Calculations on IrNi2Zn8 (Cmmm) with r²SCAN yield a density of states at the Fermi energy including spin-orbit interaction of 0.40 per eV per atom and a cohesive energy per atom with spin-orbit coupling (SOC) of 2.64 eV per atom. With r2SCAN+U, we obtain for double perovskite CaFeO6Ti2 an absolute difference between majority- and minority-spin VBM energies of 0.40 eV and an opposite-spin conduction band edge above the CBM of 0.07 eV. With r²SCAN, we obtain for spinel Cu2GeO4 a coefficient of thermal expansion (CTE) in the a direction at room temperature of 1.7 ×10⁻⁶ K⁻¹, a b-axis CTE at room temperature of 1.7 ×10⁻⁶ K⁻¹ and an axial thermal expansivity αc at room temperature of 22.0 ×10⁻⁶ K⁻¹. Calculations on CdSe2Zn (R3m) (superlattice with a 2 + 2 repeat) with GGA-PBEsol yield a density of 5.521 g cm⁻³, a ⟨dNN⟩ of 2.507 Å, an a-axis length of 4.133 Å, a c of 40.95 Å, an average distance from Zn to its 4 nearest neighbors of 2.483 Å and an average distance from Cd to its 4 nearest neighbors of 2.604 Å. With r2SCAN+U, we obtain for Ca3Cr2O12Ti3 (Ia-3d) (at 600 kelvin) a phonon frequency below which 50% of the heat is carried for a grain size of 100 nm of 69 1/cm and a phonon frequency below which 90% of the heat is carried for a grain size of 100 nm of 226 1/cm. Calculations on Ga3Zr2 (Fdd2) with r²SCAN yield an a-axis plasma energy of 3.1 eV, a ħω_p,b of 2.6 eV and a ħω_p,c of 4.1 eV. With HISS, we obtain for a (101)-oriented Mg5Pt3 surface (I4/mcm) (slab thickness = 9.4 Å) (remark: doubtful: it includes the strain energy of another functional's geometry) an E_surf of 1.1 J/m^2. Calculations on Ba4Pt3Ga (Pmm2) with r²SCAN yield an interband imaginary permittivity ε″ at 3 eV of 11 and an interband imaginary permittivity ε″ at 5 eV of 4.4. Calculations on As2BaO11Ta2 (R-3m) ((11-20) in-plane biaxial strain of -1.2%) with r²SCAN (remark: without LO-TO splitting) yield a top zone-centre optical mode of 1077 1/cm. With r²SCAN, we obtain for AgS3ScSeTi (C2/m) a density of 4.188 g cm⁻³, a ⟨dNN⟩ of 2.490 Å, an a-axis length of 12.80 Å, a b-axis length of 7.676 Å, a c of 7.331 Å and a conventional unit cell angle β of 124.2 deg. With r²SCAN, we obtain for AlCo2Ge (P4/mmm) an interband imaginary permittivity ε″ at 3 eV of 10 and an interband imaginary permittivity ε″ at 5 eV of 11. Calculations on GaSiY (I41md) with r²SCAN yield a principal EFG component Vzz at the Si site of -1.71 ×10²¹ V/m² and an asymmetry parameter η of the Si EFG tensor of 0.43. With GGA-PBEsol, we obtain for CSScY (P-3m1) a volume per atom of 17 Å³/atom. Calculations on silver diphosphide (C2/m) with r²SCAN yield an Ag 4d contribution to N(EF) in states per eV per Ag atom of 0.014 and a P 3p contribution to N(EF) in states per eV per P atom of 0.041. With r2SCAN+U, we obtain for iron(II) titanate (Cc) an elastic stiffness C46 of 8.4 GPa. Calculations on Sr2MgP2 (Ibam) with r²SCAN yield a r2SCAN gap without SOC of 1.60 eV. Calculations on Ag2AlCu (P4mm) with HSE03 yield a theoretical band gap Eg of 0.0 eV. Calculations on a (110)-oriented Ca4InPd surface (C2/c) (slab thickness = 14.5 Å) with r²SCAN yield an electronic DOS in a window of about ±0.2 eV centered on the Fermi energy of 0.607 states/eV per atom. Calculations on B2DyRh3 (P6/mmm) with r²SCAN yield a Dy 5d electron count per atom (filled states) of 2.0, a centre of gravity of the occupied Dy 5d states with respect to the Fermi energy of -2.99 eV, a Rh 4d electron count per atom (filled states) of 8.2, a centre of gravity of the occupied Rh 4d states with respect to the Fermi energy of -3.33 eV, a B 2p electron count per atom (filled states) of 2.4 and a centre of gravity of the occupied B 2p states with respect to the Fermi energy of -4.35 eV. With GGA-PBEsol, we obtain for KOsF6 (R-3m) a lowest Γ-point phonon frequency excluding acoustic modes (imaginary reported as negative) of -27.37 1/cm. Calculations on HfIn4Rh5 (P4/mmm) with r²SCAN yield a mean Bader effective charge QB of Hf of 1.71 e, a mean Bader effective charge QB of Rh of -0.86 e and a mean Bader effective charge QB of In of 0.64 e. With HSE06 + SOC, we obtain for p-type transport in Cd4MgO5 (I-4) a maximum S²σ/τ at room temperature of 20 ×10¹⁰ W/(m K² s), a maximum S²σ/τ at 600 K of 43 ×10¹⁰ W/(m K² s) and a maximum S²σ/τ at 900 K of 54 ×10¹⁰ W/(m K² s). With HSE, we obtain for a defect pair of a hydrogen interstitial and the lanthanum vacancy (H_i–V_La) in A-lanthanum oxide (remark: the host may rearrange around v_La–H_i(0); the host may rearrange around v_La(0)) a binding energy of the complex (neutral pair from neutral constituents, isolated defects minus complex) of 5.05 eV. With r²SCAN, we obtain for Al11PtSr (C2/m) a Sr 4d contribution to N(EF) in states per eV per Sr atom of 0.30, a Pt 5d contribution to N(EF) in states per eV per Pt atom of 0.21 and an Al 3p contribution to N(EF) in states per eV per Al atom of 0.23. Calculations on lithium-site promethium (Pm_Li) in BGeLiO4 (I-4) (in the growth limit that most favours this defect) with r2SCAN with HSE06 band edges (remark: further charges may be stable) yield a formation energy ΔEf with the Fermi level at the center of the bandgap of 2.61 eV. Calculations on Y2AgIn2 (Amm2) with r²SCAN yield a volume per atom of 25 Å³/atom. With r2SCAN+rVV10, we obtain for BaS2Se (P-421m) a formation energy from the elements of -1.3 eV per atom. Calculations on Ba2CeCrO6 (I4/mmm) with r2SCAN+U yield a Cr quadrupolar coupling constant CQ (absolute value) of 31.3 MHz and a highest NQR transition frequency for Cr of 16.7 MHz. With r2SCAN+rVV10, we obtain for a (110)-oriented EuI6U surface (C2/c) (I-terminated, with Eu beneath) a direction-averaged surface stress (tensile positive) of 0.0 N/m. With HSE, we obtain for a defect pair of hafnium-site titanium and hafnium-site aluminum (Ti_Hf–Al_Hf) in HZO (Pc) (ordered alloy) (remark: Al_Hf–Ti_Hf(+1) can rearrange into a lower defect; Al_Hf–Ti_Hf can rearrange into a lower defect; the host may rearrange around Al_Hf–Ti_Hf(+1)) a μ_spin(q = +1) of 2 Bohr magnetons. With r²SCAN, we obtain for RhSb (Pnma) an elastic stiffness C11 of 221 GPa, an elastic stiffness C12 of 137 GPa, an elastic stiffness C13 of 112 GPa, an elastic stiffness C22 of 219 GPa, an elastic stiffness C23 of 103 GPa and an elastic stiffness C33 of 187 GPa. With PBE0, we obtain for CaGeO8P2 (C2/c) a theoretical minimum vertical gap between the valence and conduction bands of 7.48 eV, a density of 3.59 g cm⁻³ and an energy relative to the most stable decomposition products of -3 meV atom⁻¹.